First-principles data

r2SCAN+rVV10 gives a random alloy of HgSeTe (11.9% Te) (space group P3$_2$21) a mean atomic volume of 27 Å3/atom.
HSE06 predicts that Cs$_2$SiS$_3$ (space group C2/m) has a theoretical direct band gap of 4.08 eV.
r²SCAN gives Ti$_5$MoIr$_6$ (space group Immm) an imaginary part of the interband dielectric function at 0.5 eV of 25, an imaginary part of the interband dielectric function at 0.75 eV of 21, an imaginary part of the interband dielectric function at 1 eV of 20, an imaginary part of the interband dielectric function at 1.25 eV of 24, an imaginary part of the interband dielectric function at 1.5 eV of 36 and an imaginary part of the interband dielectric function at 2 eV of 37.
rev-vdW-DF2 predicts that O1-nickel(IV) oxide (initial symmetry P$\bar{3}$m1) has a bulk elastic modulus of 73 GPa.